Calculated properties

r2SCAN + SOC run on monoclinic CuF₄K in P2₁/c finished: r²SCAN bandgap including SOC = 1.46 eV
r2SCAN meta-GGA run on tetragonal Be₂P₄SiSn in I4̄ finished: compression modulus = 88 GPa